Simulation summary

(HF)4(ClF) (P1) by r²SCAN+D4 => unit-cell volume (Z = 1) 117.0 Å³
AuPS4 (P-1) by optB86b-vdW => unit-cell volume 303.6 Å³, number of atoms in the cell 12
WRu3Ga2 (P-3m1) by r²SCAN => unit-cell volume (Z = 1) 83.82 Å³
ZrRu2Si2 (I4/mmm) by GGA-PBEsol => unit-cell volume (10 atoms) 153.1 Å³